CaMnO2 [R-3m]
functional: harmonic phonons (r²SCAN+U, with PBE+U's Born charges)
largest imaginary phonon frequency (r2SCAN+U, reported as negative, 0 if none): 0 cm⁻¹
highest r2SCAN+U phonon frequency: 557 cm⁻¹
r²SCAN+U mean phonon frequency ⟨ω⟩: 283 cm⁻¹
ω_upper/ω_lower of the lowest-lying phonon gap (r2SCAN+U, 1 if none): 1
zero-point vibrational energy (ZPVE) calculated with r2SCAN+U: 52.6 meV atom⁻¹
vibrational entropy at 298 K (r2SCAN+U): 86.4 J/(mol K)

layered lithium chromite (LiCrO2)
functional: harmonic phonons (r²SCAN+U, with PBEsol+U's Born charges)
largest imaginary phonon frequency (r2SCAN+U, reported as negative, 0 if none): 0 cm⁻¹
highest r2SCAN+U phonon frequency: 690 cm⁻¹
r²SCAN+U mean phonon frequency ⟨ω⟩: 401 cm⁻¹
ω_upper/ω_lower of the lowest-lying phonon gap (r2SCAN+U, 1 if none): 1
zero-point vibrational energy (ZPVE) calculated with r2SCAN+U: 74.6 meV atom⁻¹
vibrational entropy at 298 K (r2SCAN+U): 56.4 J/(mol K)